Mn<sub>3</sub>Ni<sub>4</sub>Sb<sub>3</sub> [I-4m2, tetragonal] was studied in DFT (r2SCAN), where its volume of the conventional unit cell (Z = 2) equals 315.2 Å³.